First-principles data

hexagonal Al1 O6 Sc1 Y2 [No. 187] by GGA-PBEsol → volume of the unit cell 125.2 Å³, number of atoms in the cell 10
orthorhombic Ga1 N1 O1 Zn1 [No. 29] by r2SCAN meta-GGA → volume of the unit cell 186.8 Å³, number of formula units Z 4
monoclinic Bi1 O2 Rb1 [No. 15] by r²SCAN+rVV10 → volume of the unit cell 327.7 Å³, number of atoms in the cell 16
rhombohedral Co2 Fe5 [No. 166] by GGA-PBEsol → volume of the unit cell (hexagonal axes) 231.4 Å³, number of atoms in the cell 21
TlPb4Sb3O13 [R3m] by r2SCAN meta-GGA → volume of the unit cell (hexagonal axes) 916.7 Å³, number of formula units Z 3
Mg3Hf2TaN6 [C2/m] by r2SCAN meta-GGA → volume of the unit cell (Z = 2) 261.6 Å³, volume per atom 10.90 Å³
w-BN [P63mc] by PET-MAD-S 1.6 (machine-learned potential) → volume of the unit cell 23.56 Å³, number of atoms in the cell 4, volume per atom 5.890 Å³
orthorhombic silicon monophosphide [No. 36] by r2SCAN meta-GGA → volume of the unit cell 1047 Å³, number of formula units Z 24, volume per atom 21.82 Å³
orthorhombic I2 Mg1 O2 Sn1 [No. 25] by PBE+D3(BJ) → volume of the unit cell 133.1 Å³, number of formula units Z 1
cubic zirconium(III) nitride [No. 216] by GGA-PBE → volume of the unit cell (8 atoms) 122.6 Å³, volume per atom 15.32 Å³
trigonal Mg2 Pb4 S5 Se1 [No. 156] by PET-OMat-S (machine-learned potential) → volume of the unit cell 381.4 Å³, number of atoms in the cell 12
monoclinic sodium trihydrogen selenite [No. 14] by BEEF-vdW → volume of the unit cell 325.0 Å³, number of formula units Z 2
tetragonal Ba5 Bi1 Mn2 O10 [No. 139] by PBE+U → volume of the unit cell 591.5 Å³, number of atoms in the cell 36
monoclinic P6 S2 Si7 [No. 10] by r2SCAN meta-GGA → volume of the unit cell (30 atoms) 764.7 Å³, volume per atom 25.49 Å³
Cd4ZnSe4S [P1] by r2SCAN meta-GGA → volume of the unit cell 268.1 Å³, number of formula units Z 1
tetragonal Fe6 Ga1 Tl1 [No. 123] by DFT-LDA → volume of the unit cell (8 atoms) 97.30 Å³, volume per atom 12.16 Å³